Simulation summary

At the MS1 level, TaWNb₂Co₆Al₆ (I4mm) (remark: another spin order may be lower) shows a total spin moment of 6.00 μB/formula unit.
At the r2SCAN level, Ni₇Pt₄Zn₂In₃N₂ (P4/mmm) shows a total spin moment of 0.00 μB/formula unit.
At the vdW-DF2 level, Sc₄Mn₂Fe₂Si₃Ge (Pm) (remark: another spin order may be lower) shows a total spin moment of 6.21 μB/formula unit.
At the r2SCAN level, Co2Ni2GaHg3 (Fmmm) (remark: another spin order may be lower) shows a total spin moment of 2.90 μB/formula unit.
According to r2SCAN, Ca₂Zr₅O₁₂ (P1̄) has a total spin moment of 0.00 μB/formula unit.
According to r2SCAN+U, KFeBr₄ (I4̄) has a total spin moment of 0.00 μB/formula unit.
At the MS2 level, MnGa₂PbO₆ (P6̄m2) (remark: another spin order may be lower) shows a total spin moment of 3.98 μB/formula unit.
According to r2SCAN, YAu (Cmcm) has a total spin moment of 0.00 μB/formula unit.
According to r2SCAN, Pb₇Bi₂VO₁₂ (C2) (remark: another spin order may be lower) has a total spin moment of 0.99 μB/formula unit.
According to r2SCAN+U, TlFeW₂O₈ (P3̄m1) has a total spin moment of 0.00 μB/formula unit.
According to PBE+U, Li₂CoOF₂ (P4/nmm) has a total spin moment of 0.00 μB/formula unit.
At the vdW-DF3-opt2 level, AlV4S8 (F-43m) shows a total spin moment of 0.76 μB/formula unit.